Calculations on TaFe4Pd in #216 with r²SCAN yield an elastic constant (C11) of 295 GPa, an elastic constant (C12) of 149 GPa and an elastic constant (C44) of 120 GPa.

With DD-RSH-CAM, we obtain for C on P's site in SrCaZnP2 in Cmc21 (site 4a at 0 0.17 0.73) (remark: further charges may be stable) a transition level above valence band (0/-1) of 0.31 eV and a transition level below conduction band (0/-1) of 0.91 eV.

With PBEsol, we obtain for CoPd8 in #139 a phonon-limited resistivity at 300 K of 5.5 μΩ cm.

Calculations on Sr2Au3In2 in #63 with r²SCAN yield an interband ε2 (3 eV) of 11 and an interband ε2 (5 eV) of 4.4.